DFT results

Within r2SCAN+U, Na₂O₆Sc₂V (C2/m, monoclinic) is found to have a cell volume (22 atoms) of 269.1 Å³.
Within MACE-MPA-0 (machine-learned potential), Bi₂O₁₃Pb₄Sn₂ (Imm2, orthorhombic) is found to have a cell volume (42 atoms) of 662.5 Å³.
In2Hf2O7 (C2/m) was studied in PBE, where its cell volume (22 atoms) equals 341.6 Å³.
Within r2SCAN, NaO₆OsRb₂ (Fmm2, orthorhombic) is found to have a cell volume of 617.2 Å³, a number of atoms in the cell of 40 and a volume per atom of 15.43 Å³.